Calculated properties

r2SCAN+rVV10 predicts that Y3Ag4ScS8 (space group R-3m, no. 166) has a bandgap pressure coefficient α_P of -29.5 meV/GPa, a calculated change in band gap per unit volumetric strain of 2.18 eV and a bulk modulus under hydrostatic loading of 73.9 GPa.